{"formula": "Sr2ZnS3", "sg": "Pnma", "case": "Zn on S's site, site 4c at 0.01 0.25 0.4, in the growth that favours it most", "xc": "r2SCAN with HSE06 band edges", "formation energy at the VBM for charge state +2 [eV]": -0.91, "formation energy at the VBM for charge state +1 [eV]": 0.54, "formation energy at the VBM for charge state 0 [eV]": 2.51, "formation energy at the VBM for charge state -1 [eV]": 5.32, "formation energy at the VBM for charge state -2 [eV]": 8.20, "formation energy at the VBM for charge state -3 [eV]": 11.65}
{"formula": "Ag2CdSnS4", "sg": "I-42m", "case": "Sr on Ag's site, in the growth that favours it most", "xc": "r2SCAN+rVV10 with HSE06 band edges", "formation energy at the VBM for charge state +1 [eV]": 0.43, "formation energy at the VBM for charge state 0 [eV]": 1.72, "formation energy at the VBM for charge state -1 [eV]": 3.40}